PET-OMat-S (machine-learned potential) gives Ba2LaSbO6 (C2/m) a volume of the unit cell of 332.0 Å³ and a number of atoms in the cell of 20. SevenNet-l3i5+D3(BJ) (machine-learned potential) gives zinc blende InP (F-43m, no. 216) a unit cell volume of 204.7 Å³ and a number of atoms in the cell of 8. r2SCAN+rVV10 predicts that orthorhombic Sm2Te3 (Pnma, no. 62) has a unit cell volume of 628.0 Å³, a number of formula units Z of 4 and a volume per atom of 31.40 Å³. GGA-PBEsol gives tetragonal CoPtPdNi (I-4m2, no. 119) a unit cell volume of 102.1 Å³ and a number of formula units Z of 2. r²SCAN predicts that Ba2In4GaGe3 (P-4m2) has a conventional cell volume (10 atoms) of 270.6 Å³. rVV10 gives trigonal TiPt2Se3Te3 (P3m1, no. 156) a unit-cell volume (9 atoms) of 222.4 Å³. MS-B86bl predicts that tetragonal WRuAl2 (P4/mmm, no. 123) has a volume of the unit cell of 58.14 Å³ and a number of atoms in the cell of 4. r²SCAN predicts that rhombohedral MgZr4C3 (R-3m, no. 166) has a volume of the conventional unit cell (hexagonal axes, Z = 3) of 385.0 Å³ and a volume per atom of 16.04 Å³. HSE predicts that Cs2InBiI6 (R-3) has a unit cell volume (hexagonal axes) of 1508 Å³ and a number of formula units Z of 3. r²SCAN gives K2ScPaS4 (P2/m) a unit cell volume of 198.0 Å³ and a number of atoms in the cell of 8. PET-OMAD-S (machine-learned potential) predicts that monoclinic Ta3VO10 (Pm, no. 6) has a volume of the unit cell of 186.4 Å³ and a number of atoms in the cell of 14. r2SCAN+rVV10 gives monoclinic Sr2PbS4 (P21/m, no. 11) a volume of the conventional unit cell of 381.9 Å³ and a number of atoms in the cell of 14. r²SCAN gives tetragonal LaBiO2Cl2 (P4mm, no. 99) a cell volume (6 atoms) of 115.4 Å³. HSE gives TlMg2OsO6 (P-31c) a unit-cell volume of 238.4 Å³ and a number of atoms in the cell of 20. LDA gives BN (F-43m) a volume of the unit cell (8 atoms) of 45.90 Å³ and a volume per atom of 5.737 Å³. r²SCAN predicts that RaBPO5 (P3221) has a cell volume V (24 atoms) of 324.7 Å³. HSE gives orthorhombic SrMg2O3 (Cmc21, no. 36) a conventional cell volume (24 atoms) of 342.5 Å³. r²SCAN gives rhombohedral MoAg (R-3m, no. 166) a unit cell volume (hexagonal axes) of 97.71 Å³ and a number of formula units Z of 3. r2SCAN+rVV10 gives tetragonal CdZnTe2 (P-4m2, no. 115) a unit cell volume of 124.9 Å³ and a number of atoms in the cell of 4. LDA predicts that monoclinic ScY2Al2N5 (C2/m, no. 12) has a unit cell volume (20 atoms) of 228.7 Å³. vdW-DF3-opt2 predicts that tetragonal BaMgAl (I4/mmm, no. 139) has a cell volume of 373.9 Å³ and a number of atoms in the cell of 12. r2SCAN+rVV10 gives monoclinic K4Ti2(O2)2F8·H2O (C2/c, no. 15) a unit cell volume of 1181 Å³ and a number of atoms in the cell of 84. PET-OMat-S (machine-learned potential) predicts that L21 HfPd2In has a cell volume V of 286.2 Å³, a number of formula units Z of 4 and a volume per atom of 17.89 Å³. r2SCANh predicts that orthorhombic KNaPtH4 (Pmmm, no. 47) has a unit-cell volume (7 atoms) of 106.1 Å³.